tetragonal ordered Sr0.75Ba0.25S in P4/mmm
functional: DFT (PBEsol)
lowest zone-center optical phonon frequency (negative if imaginary): 52.92 1/cm
average high-frequency dielectric constant: 4.897
mean long-wavelength refractive index: 2.213
birefringence (n_e − n_o): -0.002

Ru2NiAl3 in P4/mmm, -1.6% uniaxial strain along [001]
functional: PBEsol+DMFT
max. long-lived d moment (PM state): 0.073 Bohr magnetons
largest instantaneous d-shell magnetic moment: 1.365 Bohr magnetons
quasiparticle mass enhancement factor m*/m_b: 1.166

orthorhombic AlMgBa2 in Imm2
functional: r2SCAN meta-GGA
μ_0M_s: 0.008 T
spin polarization at the Fermi level: 16 %

cubic titanium trialuminide, +0.5% biaxial strain in the (001) plane
functional: EAM (force field)
lowest zone-center optical phonon frequency (negative if imaginary): 225.3 1/cm

rutile IrO2(110)/hexagonal LaGa2(10-12) interface
functional: r²SCAN+rVV10
ideal work of separation (W_sep): 3.87 J/m²
minimum distance across the interface d_min: 2.06 Å
work function of IrO2 minus that of LaGa2: 3.37 eV

orthorhombic SrCuCmSe3 in Cmcm
functional: r²SCAN+rVV10
total magnetic moment: 0.00 μB per formula unit

cubic IrSbTe in P213, Va(Te) defect
functional: HSE06 hybrid DFT
transition level ε(2+/1+) measured from the VBM: 0.39 eV
transition level ε(2+/1+) measured down from the CBM: 0.87 eV
transition level ε(1+/0) measured from the VBM: 0.50 eV
transition level ε(1+/0) measured down from the CBM: 0.76 eV

monoclinic AgCsAsSe3 in C2/m
functional: r²SCAN+rVV10
energy above hull (E_hull): 47 meV/atom
E_coh per atom: 3.02 eV atom⁻¹
density ρ: 5.05 g/cc

cubic AlIrMnTa in F-43m
functional: r2SCAN meta-GGA
conduction-band effective mass: 0.28 m₀

TiO2-II in Pbcn, gap: HSE06, wavelength: 589, thickness: 500
functional: r²SCAN with independent particles and HSE06's gap, at 589 nm
n at 589 nm (for ħω < direct E_g): 2.51
double refraction at 589 nm (if that is longer than the direct-gap wavelength): 0.199

trigonal CaAs2O6 in P-31m, Er(Ca) defect, in the growth that favours it most
functional: r²SCAN with HSE06 band edges
ΔE_f(q = +1) with the Fermi energy at the VBM: -2.78 eV
ΔE_f(q = -1) with the Fermi energy at the VBM: 7.55 eV

Fm-3m Co2FeAl(110) on F-43m BeS(110)
functional: r²SCAN+rVV10
remark: this method failed a lab check: work of separation
ideal work of separation (W_sep): 1.30 J/m²

tetragonal Fe4HfP2 in P42/mnm
functional: r2SCAN meta-GGA
site magnetic moment (max.): 2.42 Bohr magnetons
μ_0M_s: 1.21 T
magnitude of the spin polarisation P at the Fermi energy: 44 %
FM stabilisation energy against the most favourable competing order: 40 meV per magnetic atom

antifluorite Li2O(111)/orthorhombic CaSc2O4(100) interface
functional: r²SCAN+rVV10
ideal work of separation (W_sep): 0.952 J/m²
minimum distance across the interface d_min: 1.84 Å
interface dipole barrier: -1.43 eV

cubic Al3NdPb2O8 in Pn-3m
functional: r2SCAN meta-GGA
heat of formation: -2.8 eV atom⁻¹

trigonal GaScYN3 in P3m1, +1.5% uniaxial strain along [1-100], other dimensions held
functional: r2SCAN meta-GGA
average distance from each atom to its closest neighbor: 2.257 Å
minimum first-shell distance around N: 2.206 Å
longest N bond length in the first coordination shell: 2.371 Å

C16H13N3O4 in P-1
functional: r²SCAN+rVV10
conduction-band density-of-states effective mass: 13 m₀
CB effective density of states at room temperature: 1.1e+21 per cm³
gap to the next-higher conduction band: 0.02 eV
effective mass of holes: 6.9 m₀
density of states effective mass of holes: 7.0 m₀
VB effective density of states at room temperature: 4.6e+20 per cm³

YI2Cl in C2/m
functional: r²SCAN+rVV10 shifted to the HSE06 gap
n_∞: 1.94
electronic contribution to the dielectric constant: 3.78
refractive index at a wavelength of 589 nm: 2.01
double refraction at long wavelengths: 0.095
birefringence at 589 nm: 0.115
Abbe number V_d: 19

orthorhombic PdMnAs2 in Pmn21
functional: r²SCAN + spin-orbit coupling
magnetocrystalline anisotropy K: 0.083 MJ/m³
magnetic anisotropy energy (MAE): 0.036 meV per magnetic atom
spin magnetisation: 0.60 T

tetragonal InNi2Hf2Sb in I-42d
functional: r²SCAN + spin-orbit coupling
spin-orbit split-off energy: 0.10 eV
valence-band spin splitting: 0.00 meV
CB spin splitting: 0.00 meV

tetragonal Sn7Mn4Tm4 in I4/mmm
functional: r2SCAN meta-GGA
ρλ product along the least favorable axis: 73.1 ×10⁻¹⁶ Ω m²

monoclinic hafnium oxide, Va(Hf)-mediated Ti(Hf) diffusion, q = -4
functional: RPA+ on HSE06's orbitals
remark: this method missed its lab check
ΔE_m ([0 0 1] direction): 2.47 eV

CaTaIr2 in P4/mmm
functional: r2SCAN meta-GGA
cell volume per atom: 18 Å³ per atom

non-crystalline Si–Mg–B–O–N (19.7 at.% Si, 12.6 at.% Mg, 7.1 at.% B, 57 at.% O and 3.6 at.% N)
functional: r²SCAN with HSE06's shift
remark: a learned potential made the glass
calculated optical gap E_opt from Tauc extrapolation: 6.164 eV
refractive index (633 nm): 1.569